First-principles data

Within DFT (r2SCAN), orthorhombic BaCu3Mg2 (Cmmm, No. 65) is found to have a magnetic moment of 0.00 μB/formula unit.
Within DFT (r2SCAN), tetragonal Hf2InRh2 (P4/mbm, No. 127) is found to have a magnetic moment of 0.00 μB/formula unit.
tetragonal Al2BaPt2 (I4/mmm, No. 139) was studied in DFT (r2SCAN), where its net moment per formula unit equals 0.00 μB.
cubic HNi4 (P-43m, No. 215) was studied in DFT (r2SCAN), where its magnetic moment equals 2.35 μB per formula unit.
tetragonal SRO (I4/mcm, No. 140) was studied in DFT (PBE), where its total magnetic moment per formula unit equals 1.74 Bohr magnetons.
Within DFT (r2SCAN), triclinic Li2Mo3S4 (P1, No. 1) is found to have a total magnetic moment of 0.00 μB per formula unit.
Within DFT (r2SCAN), cubic potassium germanide (P-43n, No. 218) is found to have a magnetic moment per formula unit of 0.00 μB.
tetragonal CdMnTe2 (P4/mmm, No. 123) was studied in DFT (PBE) (remark: not the ground state), where its total magnetic moment equals 4.81 μB per formula unit.
trigonal tungsten disulfide (P31m, No. 157) was studied in r2SCAN+rVV10, where its total spin moment per formula unit equals 0.00 μB.
Within DFT (r2SCAN), cubic B6Co21Mo2 (Fm-3m, No. 225) is found to have a total spin moment of 24.95 μB/formula unit.
Within DFT (PBEsol), orthorhombic Al3InMn2 (Fmmm, No. 69) (remark: another spin order may be lower) is found to have a net moment per formula unit of 2.50 μB.
Within DFT (r2SCAN), Gd2Co3Si5 (Ibam) is found to have a total magnetic moment of 0.00 μB/formula unit.
Within DFT (r2SCAN), trigonal manganese silicon telluride (P-31c, No. 163) is found to have a magnetic moment per formula unit of 5.00 μB.
monoclinic MgMo2O9Zn2 (P2_1/m, No. 11) was studied in DFT (r2SCAN), where its magnetic moment equals 0.00 μB/formula unit.
Within vdW-DF-C09, tetragonal BrClTi (P4/nmm, No. 129) (remark: another spin order may be lower) is found to have a total spin moment of 2.00 μB/formula unit.
trigonal F6MgNaV (P-31c, No. 163) was studied in PBE+U (remark: another spin order may be lower), where its net magnetic moment equals 2.00 μB per formula unit.
Within DFT (r2SCAN), orthorhombic Ba4GaO8Sb (Cmmm, No. 65) is found to have a total magnetic moment per formula unit of 0.00 μB.
orthorhombic Ag2Au4Ra (Pmc2_1, No. 26) was studied in DFT (r2SCAN), where its total magnetic moment equals 0.00 μB per formula unit.
Within DFT (r2SCAN), triclinic Nb3O6Y (P1, No. 1) is found to have a magnetic moment per formula unit of 0.00 μB.
Within r2SCAN+U, tetragonal CrMg30O32Ti (P4/mmm, No. 123) is found to have a magnetic moment per formula unit of 2.00 μB.
cubic titanium monosilicide (Fm-3m, No. 225) was studied in DFT (r2SCAN), where its total magnetic moment equals 0.00 μB per formula unit.
NaSbO2 (Cc) was studied in r2SCAN+rVV10, where its total spin moment equals 0.00 μB per formula unit.
orthorhombic Ag2Ba3O2 (Pnma, No. 62) was studied in r2SCAN+rVV10, where its total magnetic moment equals 0.00 μB per formula unit.
orthorhombic Cr11Si24W (F222, No. 22) was studied in DFT (r2SCAN), where its net moment equals 0.00 μB/formula unit.
Within DFT (r2SCAN), tetragonal Fe5S4 (I4/m, No. 87) (remark: another spin order may be lower) is found to have a magnetic moment per formula unit of 16.21 μB.
tetragonal silica (I4_1/amd, No. 141) was studied in DFT (r2SCAN), where its total spin moment equals 0.00 μB/formula unit.
Within r2SCAN+rVV10, RbCeTeCl2 (Cmcm) is found to have a magnetic moment of 0.00 μB per formula unit.
Within DFT (r2SCAN), orthorhombic CSiTa2W (Cmcm, No. 63) is found to have a total magnetic moment per formula unit of 0.00 Bohr magnetons.
Within DFT (r2SCAN), Ba2PbZrO6 (P4/nbm) is found to have a net moment per formula unit of 0.00 μB.
Within hybrid DFT (HSE06), orthorhombic CrMgO4V (Imma, No. 74) is found to have a net moment of 1.00 μB/formula unit.
Within DFT (r2SCAN), Li4Ta7PoO22 (R-3) is found to have a total magnetic moment per formula unit of 0.00 Bohr magnetons.
B2 thorium monoantimonide was studied in DFT (r2SCAN) (remark: the magnetic order is undecided), where its total magnetic moment equals 0.71 μB per formula unit.